compound & space group & theory & result \\
\hline
Y3Bi2Sb & P-3m1 & r2SCAN+rVV10 & imaginary part of the dielectric constant due to interband transitions at 0.5 eV 4.5; imaginary part of the dielectric constant due to interband transitions at 0.75 eV 0.83; imaginary part of the dielectric constant due to interband transitions at 1 eV 8.6; imaginary part of the dielectric constant due to interband transitions at 1.25 eV 15; imaginary part of the dielectric constant due to interband transitions at 1.5 eV 14; imaginary part of the dielectric constant due to interband transitions at 2 eV 13 \\
Dy₄Ni₁₃C₄ & Cmmm & r²SCAN & imaginary part of the dielectric constant due to interband transitions at 0.5 eV 74; imaginary part of the dielectric constant due to interband transitions at 0.75 eV 48; imaginary part of the dielectric constant due to interband transitions at 1 eV 34; imaginary part of the dielectric constant due to interband transitions at 1.25 eV 27; imaginary part of the dielectric constant due to interband transitions at 1.5 eV 23; imaginary part of the dielectric constant due to interband transitions at 2 eV 19 \\
LaMg₂Cu₂Ge₂ & R3̄m & r²SCAN & imaginary part of the dielectric constant due to interband transitions at 0.5 eV 3.8; imaginary part of the dielectric constant due to interband transitions at 0.75 eV 6.4; imaginary part of the dielectric constant due to interband transitions at 1 eV 16; imaginary part of the dielectric constant due to interband transitions at 1.25 eV 17; imaginary part of the dielectric constant due to interband transitions at 1.5 eV 22; imaginary part of the dielectric constant due to interband transitions at 2 eV 15 \\
ordered BaPt₃In₀.₅Al₀.₅ & R3̄m & r²SCAN & imaginary part of the dielectric constant due to interband transitions at 3 eV 12; imaginary part of the dielectric constant due to interband transitions at 5 eV 5.1 \\
SrLa₄Se₅ & I4/mmm & r2SCAN+rVV10 & imaginary part of the dielectric constant due to interband transitions at 0.5 eV 36; imaginary part of the dielectric constant due to interband transitions at 0.75 eV 8.3; imaginary part of the dielectric constant due to interband transitions at 1 eV 4.9; imaginary part of the dielectric constant due to interband transitions at 1.25 eV 2.2; imaginary part of the dielectric constant due to interband transitions at 1.5 eV 1.6; imaginary part of the dielectric constant due to interband transitions at 2 eV 2.3 \\
Ti₂Pd₄Cu₃ & C2/m & r²SCAN & imaginary part of the dielectric constant due to interband transitions at 0.5 eV 49; imaginary part of the dielectric constant due to interband transitions at 0.75 eV 30; imaginary part of the dielectric constant due to interband transitions at 1 eV 28; imaginary part of the dielectric constant due to interband transitions at 1.25 eV 34; imaginary part of the dielectric constant due to interband transitions at 1.5 eV 32; imaginary part of the dielectric constant due to interband transitions at 2 eV 25 \\
ScS & P6₃/mmc & r²SCAN & imaginary part of the dielectric constant due to interband transitions at 0.5 eV 21; imaginary part of the dielectric constant due to interband transitions at 0.75 eV 26; imaginary part of the dielectric constant due to interband transitions at 1 eV 22; imaginary part of the dielectric constant due to interband transitions at 1.25 eV 16; imaginary part of the dielectric constant due to interband transitions at 1.5 eV 13; imaginary part of the dielectric constant due to interband transitions at 2 eV 6.1 \\
TaVNiPt & Pmmm & r²SCAN & imaginary part of the dielectric constant due to interband transitions at 3 eV 17; imaginary part of the dielectric constant due to interband transitions at 5 eV 11 \\
CaRhPtGa₂ & I4̄m2 & r²SCAN & imaginary part of the dielectric constant due to interband transitions at 3 eV 8.6; imaginary part of the dielectric constant due to interband transitions at 5 eV 4.8 \\
SmCuSn & P6₃/mmc & r²SCAN & imaginary part of the dielectric constant due to interband transitions at 0.5 eV 10; imaginary part of the dielectric constant due to interband transitions at 0.75 eV 18; imaginary part of the dielectric constant due to interband transitions at 1 eV 53; imaginary part of the dielectric constant due to interband transitions at 1.25 eV 27; imaginary part of the dielectric constant due to interband transitions at 1.5 eV 25; imaginary part of the dielectric constant due to interband transitions at 2 eV 11 \\
Nb₆CoGa₂ & P6̄2m & r²SCAN & imaginary part of the dielectric constant due to interband transitions at 3 eV 19; imaginary part of the dielectric constant due to interband transitions at 5 eV 13 \\
Y₂PdGe & Amm2 & r²SCAN & imaginary part of the dielectric constant due to interband transitions at 0.5 eV 21; imaginary part of the dielectric constant due to interband transitions at 0.75 eV 29; imaginary part of the dielectric constant due to interband transitions at 1 eV 30; imaginary part of the dielectric constant due to interband transitions at 1.25 eV 28; imaginary part of the dielectric constant due to interband transitions at 1.5 eV 22; imaginary part of the dielectric constant due to interband transitions at 2 eV 17 \\
AuZn₂ & Cmcm & r²SCAN & imaginary part of the dielectric constant due to interband transitions at 3 eV 10; imaginary part of the dielectric constant due to interband transitions at 5 eV 3.8 \\
Hf2NbGe2 & P4/mbm & r²SCAN & imaginary part of the dielectric constant due to interband transitions at 3 eV 15; imaginary part of the dielectric constant due to interband transitions at 5 eV 12 \\
ScTaSn & P4/nmm & r²SCAN & imaginary part of the dielectric constant due to interband transitions at 0.5 eV 29; imaginary part of the dielectric constant due to interband transitions at 0.75 eV 23; imaginary part of the dielectric constant due to interband transitions at 1 eV 21; imaginary part of the dielectric constant due to interband transitions at 1.25 eV 20; imaginary part of the dielectric constant due to interband transitions at 1.5 eV 26; imaginary part of the dielectric constant due to interband transitions at 2 eV 22 \\
La3Cu2Sn7 & Cmmm & r²SCAN & imaginary part of the dielectric constant due to interband transitions at 0.5 eV 96; imaginary part of the dielectric constant due to interband transitions at 0.75 eV 67; imaginary part of the dielectric constant due to interband transitions at 1 eV 46; imaginary part of the dielectric constant due to interband transitions at 1.25 eV 38; imaginary part of the dielectric constant due to interband transitions at 1.5 eV 28; imaginary part of the dielectric constant due to interband transitions at 2 eV 21 \\